Calculated properties

- Mn2Fe7Pt3Si8 (Pmmm, #47): DFT-PBE cell volume 236.6 Å³, number of formula units Z 1